Computed values

Ni8Pt2Sn in C2/m by r2SCAN → g(EF) 1.13 per eV per atom
PtIn(4 0 -1) surface in C2/m by r2SCAN → vacuum work function 4.33 eV
La2Pd2O5 in P42/m, Tb on La's site, in the growth that favours it most by r²SCAN with HSE06 band edges → formation energy for EF in the middle of the band gap 0.20 eV
Zr2AgAl2 in P4/mbm by r2SCAN → principal EFG component Vzz at the Al site -1.80 ×10²¹ V/m², η of the EFG at Al 0.33, magnitude of the Al quadrupole coupling constant 6.38 MHz, highest pure quadrupole resonance frequency of aluminum 1.87 MHz
LaTaN2O in Fmmm, (100) in-plane biaxial strain of +0.5% by HSE06 → maximum distance from O to its first-shell neighbors 2.027 Å, lattice strain Δd/d0 of the (100) planes -0.290 %
Y3IrAg in Fmmm by r2SCAN → principal EFG component Vzz at the Ag site 3.99 ×10²¹ V/m², η of the EFG at Ag 0.48
calcium scandium germanate garnet by HSE06 → high-frequency dielectric constant ε∞ 3.35, index of refraction 1.83, refractive index anisotropy (Δn) 0.000, sub-bandgap reflectance 0.086, electronic polarizability 25.7 Å³ per formula unit
Y2Ir3AlSi4 in P-4m2 by r2SCAN → elastic stiffness constant C11 220 GPa, elastic stiffness constant C12 118 GPa, elastic stiffness constant C13 144 GPa, elastic stiffness constant C33 259 GPa, elastic stiffness constant C44 63.5 GPa, elastic stiffness constant C66 33.1 GPa